Simulation summary

HSE06 with spin-orbit coupling where it matters, averaged at 300 K, over all directions run on ordered HgTe₀.₈S₀.₂ in P3m1 finished: HSE06 mean hole effective mass mh* = 0.32 m₀